[GGA-PBEsol] SnGaCuSe₄ (I4̄, no. 82), temperature: 300: lattice thermal conductivity along c at 300 K by the Boltzmann equation in PBEsol = 4.42 W/(m K)
[r²SCAN] Sr2Pt3GaAl4 (P-4m2): permittivity at 633 nm (ε1) = -14, permittivity at 633 nm (ε2) = 22
[r²SCAN] UCsO₃Br (P2₁/m, no. 11), +1% uniaxial strain along [010]: static dielectric constant = 10
[r²SCAN] FePt₂Si (Fmmm, no. 69): volume = 14 Å³/atom
[r²SCAN+rVV10] barium thiosilicate (Pnma, no. 62), at 300 K: frequency below which heat is carried in 100 nm grains (50%) = 44 cm-1, frequency below which heat is carried in 100 nm grains (90%) = 242 cm-1
[r²SCAN] Al₃Ir₄Mn (I4/mmm, no. 139): bulk modulus = 243 GPa
[r²SCAN] MnCd₂SbO₆ (C2/m, no. 12), point defect Cu(Cd), 1 in 8 (remark: not the ground state; doubtful): calculated widest gap near the Fermi level = 0.586 eV, calculated gap between filled and empty levels = 0.586 eV
[r²SCAN] Ba₂Sc₂B₄O₁₁ (C2/c, no. 15): field gradient Vzz (Ba) = -4.91 ×10²¹ V/m², field gradient's asymmetry (Ba) = 0.85, quadrupole coupling size (Ba) = 28.0 MHz, highest NQR line (Ba) = 15.6 MHz
[r²SCAN] Zn₂Au₂Ba₃P₄ (P3̄m1, no. 164), -2% biaxial strain in the (0001) plane (remark: doubtful): energy relative to the unstrained cell = 8.618 meV/atom
[r²SCAN] Zr3GaP (Cmcm): field gradient Vzz (Ga) = -1.43 ×10²¹ V/m², field gradient's asymmetry (Ga) = 0.17, quadrupole coupling size (Ga) = 5.92 MHz, highest NQR line (Ga) = 2.98 MHz, field gradient Vzz (P) = -1.51 ×10²¹ V/m², field gradient's asymmetry (P) = 0.93
[HSE] Cd₂Ge₂AsP₃ (C2, no. 5): calculated least direct gap = 1.35 eV, calculated band gap with spin-orbit coupling = 1.33 eV
[r²SCAN] CdZn₅GeO₈ (Immm, no. 71): median energy of the optical transitions = 8.784 eV
[r²SCAN+rVV10 with HSE06 band edges] ZnS(110) (F4̄3m) on a RbDyO₂(101̄4) (R3̄m) substrate (remark: 4f levels left out): valence offset (film less substrate) = 0.624 eV, conduction offset (film less substrate) = -1.01 eV
[r²SCAN] TiPr₂O₅ (Pnma, no. 62), at 300 K: median free path (heat carriers) = 38 nm, median speed (heat carriers) = 2.9 km/s, median lifetime (heat carriers) = 12 ps
[r²SCAN] BaGe2P2 (P42mc), at 600 K: frequency below which heat is carried (50%) = 30 cm-1, frequency below which heat is carried (90%) = 88 cm-1
[r²SCAN] AlMgYGe₂ (P3m1, no. 156): resistivity at 300 K = 62 μΩ cm